Calculations on YCo4B (space group P6/mmm) with DFT (r2SCAN) yield an energy above hull of 57 meV/atom, a cohesive energy of 5.08 eV/atom, a states at Fermi level of 0.57 per eV per atom, an unenhanced Sommerfeld coefficient of 8.10 mJ/(mol K²) and a density of 7.54 g/cm³.
With DFT (r2SCAN), we obtain for Sc12Fe6In intermetallic (space group Im-3) an energy above hull of 103 meV/atom, a cohesive energy of 4.20 eV/atom, a states at Fermi level of 0.87 per eV per atom, an unenhanced Sommerfeld coefficient of 38.9 mJ/(mol K²) and a density of 4.36 g/cm³.
With DFT (r2SCAN), we obtain for ZrNb2Mo2 intermetallic (space group Cmcm) an energy above hull of 86 meV/atom, a cohesive energy of 5.98 eV/atom, a states at Fermi level of 1.07 per eV per atom, an unenhanced Sommerfeld coefficient of 12.60 mJ/(mol K²) and a density of 8.77 g/cm³.
With DFT (r2SCAN), we obtain for Sc2ZnSn2 (space group P4/mbm) an energy above hull of 129 meV/atom, a cohesive energy of 3.66 eV/atom, a states at Fermi level of 0.37 per eV per atom, an unenhanced Sommerfeld coefficient of 4.35 mJ/(mol K²), a density of 5.93 g/cm³ and a formation energy with spin-orbit coupling of -0.454 eV/atom.
With DFT (r2SCAN), we obtain for LaRh2B2C (space group I4/mmm) an energy above hull of 0.0 meV/atom, a cohesive energy of 6.47 eV/atom, a states at Fermi level of 0.33 per eV per atom, an unenhanced Sommerfeld coefficient of 4.62 mJ/(mol K²) and a density of 8.08 g/cm³.
With DFT (r2SCAN), we obtain for Sc3CoP2 (scandium cobalt phosphide) (space group Pnma) an energy above hull of 0.0 meV/atom, a cohesive energy of 5.16 eV/atom, a states at Fermi level of 0.39 per eV per atom, an unenhanced Sommerfeld coefficient of 5.46 mJ/(mol K²) and a density of 4.23 g/cm³.
Calculations on Fe2TiIn intermetallic (space group P4/mmm) with DFT (r2SCAN) yield an energy above hull of 203 meV/atom, a cohesive energy of 4.09 eV/atom, a states at Fermi level of 0.83 per eV per atom, an unenhanced Sommerfeld coefficient of 7.80 mJ/(mol K²) and a density of 7.48 g/cm³.
Calculations on YMg2Ir (space group Cmcm) with DFT (r2SCAN) yield an energy above hull of 25 meV/atom, a cohesive energy of 4.18 eV/atom, a states at Fermi level of 0.56 per eV per atom, an unenhanced Sommerfeld coefficient of 5.28 mJ/(mol K²), a density of 6.40 g/cm³ and a formation energy with spin-orbit coupling of -0.497 eV/atom.
With DFT (r2SCAN), we obtain for La2Rh4AlGe3 (lanthanum rhodium aluminum germanide) (space group P-4m2) an energy above hull of 60 meV/atom, a cohesive energy of 5.45 eV/atom, a states at Fermi level of 0.76 per eV per atom, an unenhanced Sommerfeld coefficient of 18.0 mJ/(mol K²) and a density of 8.35 g/cm³.
With DFT (r2SCAN), we obtain for CrMn2ZnN (chromium manganese zinc nitride) (space group P4/mmm) an energy above hull of 48 meV/atom, a cohesive energy of 3.59 eV/atom, a states at Fermi level of 0.20 per eV per atom, an unenhanced Sommerfeld coefficient of 2.30 mJ/(mol K²) and a density of 6.50 g/cm³.
Calculations on La3CuGe3 (lanthanum copper germanide) (space group Imm2) with DFT (r2SCAN) yield an energy above hull of 48 meV/atom, a cohesive energy of 4.73 eV/atom, a states at Fermi level of 0.46 per eV per atom, an unenhanced Sommerfeld coefficient of 7.63 mJ/(mol K²) and a density of 6.61 g/cm³.
With DFT (r2SCAN), we obtain for SrY8 (space group Fmmm) an energy above hull of 115 meV/atom, a cohesive energy of 3.75 eV/atom, a states at Fermi level of 1.06 per eV per atom, an unenhanced Sommerfeld coefficient of 22.50 mJ/(mol K²) and a density of 4.18 g/cm³.
Calculations on Na2MnScS4 (space group P2/m) with DFT (r2SCAN) yield an energy above hull of 33 meV/atom, a cohesive energy of 4.20 eV/atom, a states at Fermi level of 0.18 per eV per atom, an unenhanced Sommerfeld coefficient of 3.36 mJ/(mol K²) and a density of 2.95 g/cm³.
Calculations on Ti4AuZnN2 (titanium gold zinc nitride) (space group P-6m2) with DFT (r2SCAN) yield an energy above hull of 42 meV/atom, a cohesive energy of 5.33 eV/atom, a states at Fermi level of 0.38 per eV per atom, an unenhanced Sommerfeld coefficient of 7.12 mJ/(mol K²), a density of 7.59 g/cm³ and a formation energy with spin-orbit coupling of -1.188 eV/atom.
With DFT (r2SCAN), we obtain for Y3Ga3AlGe2 (space group P-62m) an energy above hull of 120 meV/atom, a cohesive energy of 4.21 eV/atom, a states at Fermi level of 0.36 per eV per atom, an unenhanced Sommerfeld coefficient of 7.65 mJ/(mol K²) and a density of 5.89 g/cm³.
With DFT (r2SCAN), we obtain for LaAuGa2Al intermetallic (space group Imm2) an energy above hull of 0.0 meV/atom, a cohesive energy of 4.07 eV/atom, a states at Fermi level of 0.24 per eV per atom, an unenhanced Sommerfeld coefficient of 2.85 mJ/(mol K²), a density of 8.13 g/cm³ and a formation energy with spin-orbit coupling of -0.768 eV/atom.